DFT results

MnCuAl4 (space group #97) | DFT-PBE | unit cell volume 184.9 Å³ | number of atoms in the cell 12 | volume per atom 15.41 Å³
Sc4SiGeO10 (space group I-4m2) | rigid-ion Morse (force field) | unit cell volume 408.5 Å³ | number of atoms in the cell 32
Ti5Zn2Al (space group #139) | DFT-PBEsol | unit cell volume 247.6 Å³ | number of atoms in the cell 16
InAlAsBi (space group #6) | revPBE+D3(BJ) | unit cell volume (8 atoms) 235.2 Å³ | volume per atom 29.40 Å³